Computed values

(011)-oriented vanadium pentoxide surface (space group Pnma), O-terminated, with V beneath, from the bulk band edges by HSE06 → valence band maximum below the vacuum level 10.07 eV
Sc₆SnSe₅ (space group C2/m), neutral vacant Se site (Vac_Se) (site 1 of 3), supercell size: 36 atoms by PBEsol → electronic density of states near the Fermi level (within about 0.4 eV) 0.522 states/eV per atom
Ra2CePdO6 (space group Fm-3m) by r2SCAN → number of electrons in occupied 5d states per Ce atom 1.7, normalized first moment of the occupied Ce 5d projected density of states about the VBM -2.87 eV, number of electrons in occupied 4f states per Ce atom 1.0, normalized first moment of the occupied Ce 4f projected density of states about the VBM -1.45 eV, number of electrons in occupied 4d states per Pd atom 7.9, normalized first moment of the occupied Pd 4d projected density of states about the VBM -3.36 eV
Cu₂NiTaO₆ (space group P1) by r²SCAN+U → energy above the ground-state hull 108 meV/atom, theoretical density 7.36 g/cm3, DFT+SOC formation energy -1.598 eV per atom
B2 TiBe by r2SCAN → bulk modulus B 130 GPa
Tl2ZnCl2F2 (space group C2/m) by HSE06 → calculated band gap 4.45 eV
LaNbS₄ (space group I4₁/a) by PBEsol (remark: without LO-TO splitting) → highest optical phonon frequency at Γ 416 1/cm
Sr2LaCu2GaO7 (space group Ima2) by r2SCAN → average QTAIM charge of Sr 1.62 e, average QTAIM charge of La 2.10 e, average QTAIM charge of Cu 1.08 e, average QTAIM charge of Ga 1.85 e, average QTAIM charge of O -1.33 e
Th2Zn17-type Y₂Co₁₇ by r2SCAN → theoretical density 8.21 g/cm3, E_compound − E_competing phases 0 meV/atom, cohesion energy 4.73 eV per atom, density of states at the Fermi level 0.89 per eV per atom [experimental value: Y2Co17 (phase not stated): density 8.03 g/cm³]
CaMgFe₂Ti₄O₁₂ (space group Immm) by r²SCAN+U → shear modulus of elasticity 118 GPa, elastic modulus 299 GPa
TaW (space group C2/m) by r2SCAN → DOS at E_F with SOC 0.64 per eV per atom, cohesive energy E_c including the spin-orbit interaction 7.63 eV per atom
Cu(NH₃)₅F₂·NH₃ (space group P2₁) by r²SCAN+rVV10 → electron density-of-states effective mass 25 m_0, effective density of states for electrons at room temperature 3.2e+21 cm^-3, gap to the next-higher conduction band in the same spin channel 1.68 eV, valence-band hole effective mass 46 m_0, m_dh* 16 m_0, effective DOS N_v (T = 300 K) 1.6e+21 cm^-3
LaBi₃Se₆ (space group P2₁/m), N on the Se site (N_Se), lattice site 2e (0.97, 0.25, 0.11), growth environment where the defect forms most readily by r²SCAN+rVV10 with HSE06 band edges (remark: further charges may be stable) → formation energy in the +3 charge state with the Fermi level at the valence band maximum 3.65 eV, formation energy in the +2 charge state with the Fermi level at the valence band maximum 2.96 eV, formation energy in the +1 charge state with the Fermi level at the valence band maximum 3.26 eV, formation energy in the -1 charge state with the Fermi level at the valence band maximum 3.73 eV
BaGa2Se4 (space group Cccm), (011) surface, ending in 2 Se over BaGa2 by r²SCAN+rVV10 → mean in-plane tensile surface stress 0.5 N/m
zinc-blende CdTe (space group F-43m), Ag on Cd's site next to P on Te's site by r2SCAN → (-/2-) CTL above the VBM 0.65 eV
wurtzite AlN (space group P63mc) by full matrix elements in PBEsol, on HSE06's bands → hole mobility calculated with full matrix elements 58 cm2/V·s